Simulation summary

## monoclinic K2PbZn2Se4 [C2/m]
r2SCAN+rVV10 results
mean electron effective mass: 0.44 m_e